Calculated properties

HSE06 gives trigonal CSi$_3$ (space group P3m1) an electronic density of states near the Fermi level (within about 0.4 eV) of 0.105 states/eV per atom.